Calculated properties

Formula  Space group  Method  Result
AuCu3-type YIn₃  -  r2SCAN  cell volume (Z = 1) 98.28 Å³
Pb₄Se₂STe  Cm  PET-MAD-S 1.6 (machine-learned potential)  cell volume V 483.1 Å³; number of formula units Z 2; volume per atom 30.20 Å³
InAsTe₃  R3m  r2SCAN+rVV10  unit cell volume (hexagonal axes, 15 atoms) 488.9 Å³
wurtzite ZnSe  P63mc  r2SCAN  unit cell volume 90.97 Å³; number of formula units Z 2